DFT results

crystal, symmetry, theory, remark, result
L12 ScRh3, -, HSEsol, -, total magnetization per formula unit 0.00 Bohr magnetons
RhPdCu2ZnAl3, R3m, HSEsol, -, net moment 0.00 μB/formula unit
Ta2SbO7, C2/c, r2SCAN+rVV10, -, total magnetization per formula unit 0.00 Bohr magnetons
Cu3TeO3F3, R3, GGA-PBEsol, another spin order may be lower, net moment per formula unit 2.00 μB
Fe6Co5Ni, Cmmm, GGA-PBE, another spin order may be lower, magnetic moment 26.05 μB/formula unit
Ag2MnInF7, Imma, r²SCAN, -, total spin moment 0.00 μB per formula unit
Mn4IrCu3, P4mm, r²SCAN, -, magnetic moment per formula unit 0.00 μB
Hf3InN, Cmcm, r2SCANh, -, total magnetic moment per formula unit 0.00 μB
Y3Co2Pd, P4/mmm, r²SCAN, -, magnetic moment per formula unit 1.17 μB
La7GaTi8Sb8O48, P312, GGA-PBEsol, -, total magnetization per formula unit 0.00 Bohr magnetons
Th3Ni2PtP4, I-42d, r²SCAN, -, magnetic moment 0.00 μB per formula unit
SmMn6Sn6, P6/mmm, r²SCAN, 4f moments left out; the magnetic order is undecided, net moment per formula unit 21.20 μB
CaLaAgHgO4, P2/c, r²SCAN, -, magnetic moment 0.00 μB/formula unit
SrCaMgP2, Cmc21, r2SCAN+rVV10, -, magnetic moment per formula unit 0.00 μB
Zn6In5GaAs6Te6, Pmm2, r2SCAN+rVV10, -, total magnetic moment 0.00 μB/formula unit
Sr4Fe2O7, Cmce, r²SCAN, -, total magnetic moment 0.00 μB per formula unit